DFT results

rubidium plutonium vanadium oxide Rb₃PuV₂O₈ (P3̄m1, #164); DFT (r2SCAN); electron effective mass in the ab plane: 2.9 m_e; electron effective mass along [001]: 9.9 m_e
strontium calcium magnesium fluoride SrCaMgF₆ (P3̄1c, #163); DFT (r2SCAN); electron effective mass in the ab plane: 0.58 m_e; electron effective mass along [001]: 0.56 m_e
molybdic oxide (MoO₃) (R3c, #161); DFT (r2SCAN); electron effective mass in the ab plane: 1.7 m_e; electron effective mass along [001]: 1.4 m_e
C₁₃H₈Br₂ClNO (P1̄, #2); r²SCAN+rVV10; effective mass mn* for electrons 10° away from the a axis: 4.7 m_e; conduction-band effective mass 11° off the ac-plane normal: 15 m_e; effective mass of electrons at an angle of 3° to the normal of the ab plane: 42 m_e
AcMgGeCl (R-3m); r²SCAN+rVV10; electron effective mass in the ab plane: 0.51 m_e; electron effective mass along [001]: 2.8 m_e
vanadium oxide V₅O₁₂ (C2, #5); r²SCAN+U; electron m* at 7° relative to the c axis: 9.7 m_e; effective electron mass in the b direction: 14 m_e; electron effective mass m* along a direction tilted 7° from the reciprocal axis a*: 40 m_e
lithium barium uranium selenide Li₂Ba₂USe₅ (C2/m, #12); r²SCAN+rVV10; effective electron mass in the b direction: 2.7 m_e
magnesium chromium oxide MgCr₂O₆ (C2/m, #12); r²SCAN+U; effective electron mass in the b direction: 2.5 m_e; electron effective mass along a: 15 m_e
thallium zinc bromide Tl₂ZnBr₈ (C2/m, #12); r²SCAN+rVV10; electron effective mass m* along a direction tilted 2° from the reciprocal axis a*: 0.33 m_e; effective electron mass in the b direction: 0.47 m_e; electron m* at 2° relative to the c axis: 0.73 m_e
orthorhombic dibarium diphosphate; DFT (r2SCAN); electron effective mass along [001]: 0.56 m_e; electron effective mass along a: 0.57 m_e; effective electron mass in the b direction: 0.60 m_e
sodium lithium gold oxide Na₂Li₃AuO₄ (C2/m, #12); DFT (r2SCAN); effective mass mn* for electrons 8° away from [101]: 0.70 m_e; effective electron mass in the b direction: 2.1 m_e; effective mass mn* for electrons 5° away from [101̄]: 6.1 m_e
Bi2ZnO4 (P42/mbc); DFT (r2SCAN); electron effective mass in the ab plane: 2.0 m_e; electron effective mass along [001]: 1.5 m_e